Computed values

Q: What does r²SCAN give for La₂Mn₂O₇ (Cmc2₁) (remark: other calculations of this phase find no net moment)?
A: The magnetic moment per formula unit is 6.01 μB.

Q: What does PBE give for HfGe₂VO₈ (C222) (remark: another spin order may be lower)?
A: The magnetic moment per formula unit is 1.00 μB.

Task: estimate the r²SCAN result for Na₃LuSb₂ (I4̄2d).
Answer: magnetic moment per formula unit 0.00 μB

Q: What does r²SCAN give for metaboric acid (HBO₂) (Pna2₁)?
A: The magnetic moment per formula unit is 0.00 μB.

Q: What does r²SCAN give for MgCoZn4O6 (P3) (remark: another spin order may be lower)?
A: The magnetic moment per formula unit is 3.00 μB.

Task: estimate the r²SCAN result for Ag₄HgCdGe₂S₈ (P4̄).
Answer: magnetic moment per formula unit 0.00 μB

Q: What does PBEsol+SOC give for Ni₅Si (Cmmm)?
A: The magnetic moment per formula unit is 0.27 μB.

Q: What does LDA give for PbHfS3 (Pnma)?
A: The magnetic moment per formula unit is 0.00 μB.

Task: estimate the r²SCAN result for tetragonal holmium pyrogermanate (remark: 4f moments left out).
Answer: magnetic moment per formula unit 0.00 μB

Task: estimate the r²SCAN result for VCrRuAl (F-43m).
Answer: magnetic moment per formula unit 2.0 μB

Task: estimate the r²SCAN result for Fe11Si5 (Pm-3m).
Answer: magnetic moment per formula unit 15.88 μB

Task: estimate the TASK result for Pd4Co3Sn2 (C2/m) (remark: another spin order may be lower).
Answer: magnetic moment per formula unit 5.97 μB

Q: What does rSCAN give for trivanadium silicide (V₃Si) (P6₃/mmc)?
A: The magnetic moment per formula unit is 1.08 μB.

Task: estimate the r²SCAN result for Cu₂₄CrSn₃W₄S₃₂ (I4̄2m) (remark: the magnetic order is undecided).
Answer: magnetic moment per formula unit 0.00 μB

Task: estimate the HSE06 result for Nb₂Mn₃Al (P6₃/mmc) (remark: other calculations of this phase find no net moment).
Answer: magnetic moment per formula unit 6.36 μB

Q: What does r²SCAN give for Fe₃GaSi₂ (P6/mmm)?
A: The magnetic moment per formula unit is 0.00 μB.